Calculated properties

BaPd6As2 [P4/mmm] was studied in r2SCAN, where its energy above the convex hull equals 76 meV atom⁻¹, its cohesive energy equals 4.11 eV atom⁻¹, its total DOS at the Fermi energy equals 0.65 per eV per atom, its band-structure Sommerfeld coefficient γ_band equals 13.77 mJ/(mol K²) and its theoretical density equals 8.96 g/cm3.
SrAuGe2 [Cmcm] was studied in r2SCAN, where its energy above the convex hull equals 34 meV atom⁻¹, its cohesive energy equals 3.79 eV atom⁻¹, its total DOS at the Fermi energy equals 0.35 per eV per atom, its band-structure Sommerfeld coefficient γ_band equals 3.32 mJ/(mol K²), its theoretical density equals 7.77 g/cm3 and its ΔH_f (incl. SOC) equals -0.558 eV atom⁻¹.
Within r2SCAN, Y15Si9C [No. 186] is found to have an energy above the convex hull of 0.0 meV atom⁻¹, a cohesive energy of 5.25 eV atom⁻¹, a total DOS at the Fermi energy of 0.56 per eV per atom, a band-structure Sommerfeld coefficient γ_band of 33.2 mJ/(mol K²) and a theoretical density of 4.43 g/cm3.
Zr6IrSb2 [No. 189] was studied in r2SCAN, where its energy above the convex hull equals 0.0 meV atom⁻¹, its cohesive energy equals 5.94 eV atom⁻¹, its total DOS at the Fermi energy equals 0.62 per eV per atom, its band-structure Sommerfeld coefficient γ_band equals 13.14 mJ/(mol K²), its theoretical density equals 8.30 g/cm3 and its ΔH_f (incl. SOC) equals -0.788 eV atom⁻¹.